DFT results

[DFT-PBEsol] TlOsBr6 (R-3m): volume of the conventional unit cell (hexagonal axes) = 713.4 Å³, number of atoms in the cell = 24, volume per atom = 29.72 Å³
[PET-MAD-S 1.6 (machine-learned potential)] Hf3ZrN4 (I4/mmm): unit cell volume = 188.2 Å³, number of atoms in the cell = 16, volume per atom = 11.76 Å³
[DFT (r2SCAN)] ZnIr2Hf (P4/mmm): volume of the conventional unit cell = 61.24 Å³, number of formula units Z = 1
[DFT (r2SCAN)] W3V8Hf (P3m1): cell volume (12 atoms) = 174.5 Å³, volume per atom = 14.54 Å³
[optB86b-vdW] Mo4WC5 (P-6m2): volume of the conventional unit cell = 103.7 Å³, number of formula units Z = 1, volume per atom = 10.37 Å³
[DFT (r2SCAN)] Bi4Ga2MgSrBa (Cm): conventional cell volume (Z = 2) = 560.9 Å³, volume per atom = 31.16 Å³
[DFT-PBEsol] Al2RuNi (P4/mmm): unit cell volume = 49.81 Å³, number of formula units Z = 1
[DFT (r2SCAN)] Ag5Cu (P-3m1): conventional cell volume = 98.36 Å³, number of atoms in the cell = 6
[HSE06+D3(BJ)] Hf4S7Te (Pm): volume of the conventional unit cell = 268.0 Å³, number of formula units Z = 1
[DFT-PBEsol] CsCl-type AlCo: cell volume V (Z = 1) = 22.49 Å³
[r²SCAN+rVV10] Cu2Se3 (Cmcm): unit-cell volume = 427.0 Å³, number of atoms in the cell = 20, volume per atom = 21.35 Å³
[DFT-PBEsol] ZnMg2SSe2 (Cmc21): unit-cell volume = 566.9 Å³, number of formula units Z = 4
[PET-MAD-S 1.6 (machine-learned potential)] InNaRb2I3Cl (Pm): unit cell volume = 325.9 Å³, number of formula units Z = 1
[DFT (r2SCAN)] ScSeS (P21): volume of the conventional unit cell = 125.3 Å³, number of atoms in the cell = 6
[RPBE+D3] GaLaTe3 (P3m1): unit cell volume (5 atoms) = 180.9 Å³
[DFT (r2SCAN)] Sc2Ba2O5 (P4/nmm): unit cell volume (Z = 2) = 289.3 Å³